DFT results

With r2SCAN+rVV10, we obtain for AuCa₈As₅ (I4̄) an average QTAIM atomic volume of Ca of 14.5 Å³, an average QTAIM atomic volume of Au of 38.2 Å³ and an average QTAIM atomic volume of As of 39.9 Å³.
Calculations on C₁₄H₁₄CuIN₂O₂ (Pc) with r2SCAN+rVV10 yield an average QTAIM atomic volume of N of 13.4 Å³, an average QTAIM atomic volume of H of 6.3 Å³, an average QTAIM atomic volume of Cu of 14.9 Å³, an average QTAIM atomic volume of C of 10.0 Å³, an average QTAIM atomic volume of O of 18.4 Å³ and an average QTAIM atomic volume of I of 46.4 Å³.
With r2SCAN+rVV10, we obtain for BaAsN (P6̄m2) an average QTAIM atomic volume of Ba of 28.0 Å³, an average QTAIM atomic volume of As of 37.2 Å³ and an average QTAIM atomic volume of N of 12.8 Å³.
Calculations on Ta2AuAl3 (P63/mmc) with r2SCAN yield an average QTAIM atomic volume of Ta of 18.3 Å³, an average QTAIM atomic volume of Au of 27.3 Å³ and an average QTAIM atomic volume of Al of 8.7 Å³.
With r2SCAN, we obtain for AlCa₃Si₃ (C2/m) an average QTAIM atomic volume of Ca of 14.9 Å³, an average QTAIM atomic volume of Al of 11.5 Å³ and an average QTAIM atomic volume of Si of 34.1 Å³.
With r2SCAN, we obtain for Na₃RhN₆O₁₂ (R3̄m) an average QTAIM atomic volume of Na of 8.5 Å³, an average QTAIM atomic volume of Rh of 12.6 Å³, an average QTAIM atomic volume of N of 7.5 Å³ and an average QTAIM atomic volume of O of 15.4 Å³.
With r2SCAN, we obtain for cristobalite-type BPO₄ (I4̄) an average QTAIM atomic volume of B of 1.1 Å³, an average QTAIM atomic volume of P of 2.6 Å³ and an average QTAIM atomic volume of O of 14.8 Å³.
With r2SCAN, we obtain for ZrTiN (Pmmn) an average QTAIM atomic volume of Zr of 20.0 Å³, an average QTAIM atomic volume of Ti of 11.4 Å³ and an average QTAIM atomic volume of N of 11.9 Å³.
Calculations on Zr3PdPt2Zn2In (Amm2) with r2SCAN yield an average QTAIM atomic volume of Zr of 14.1 Å³, an average QTAIM atomic volume of Pd of 20.5 Å³, an average QTAIM atomic volume of Pt of 25.1 Å³, an average QTAIM atomic volume of Zn of 15.0 Å³ and an average QTAIM atomic volume of In of 19.7 Å³.
Calculations on Cu2HgSiTe2Se2 (C2) with r2SCAN+rVV10 yield an average QTAIM atomic volume of Cu of 15.9 Å³, an average QTAIM atomic volume of Hg of 27.0 Å³, an average QTAIM atomic volume of Si of 13.3 Å³, an average QTAIM atomic volume of Te of 34.0 Å³ and an average QTAIM atomic volume of Se of 29.0 Å³.
Calculations on CsVO₅P (P2₁2₁2₁) with r2SCAN+U yield an average QTAIM atomic volume of Cs of 36.3 Å³, an average QTAIM atomic volume of V of 8.2 Å³, an average QTAIM atomic volume of P of 2.9 Å³ and an average QTAIM atomic volume of O of 17.6 Å³.
With r2SCAN, we obtain for WVTa₆ (I4/mmm) an average QTAIM atomic volume of Ta of 17.6 Å³, an average QTAIM atomic volume of V of 12.3 Å³ and an average QTAIM atomic volume of W of 20.8 Å³.
With r2SCAN, we obtain for CaCuSn2 (Cmcm) an average QTAIM atomic volume of Ca of 15.0 Å³, an average QTAIM atomic volume of Cu of 17.7 Å³ and an average QTAIM atomic volume of Sn of 29.9 Å³.
Calculations on Bi₂AuPdBa (P2₁/m) with r2SCAN+rVV10 yield an average QTAIM atomic volume of Ba of 27.7 Å³, an average QTAIM atomic volume of Pd of 22.6 Å³, an average QTAIM atomic volume of Au of 28.7 Å³ and an average QTAIM atomic volume of Bi of 28.8 Å³.
Calculations on Mg3Ag4 (I4/mmm) with r2SCAN yield an average QTAIM atomic volume of Mg of 6.3 Å³ and an average QTAIM atomic volume of Ag of 26.6 Å³.
Calculations on Pt₄Y₃Ge₂ (C2/m) with r2SCAN yield an average QTAIM atomic volume of Y of 14.6 Å³, an average QTAIM atomic volume of Pt of 25.1 Å³ and an average QTAIM atomic volume of Ge of 17.0 Å³.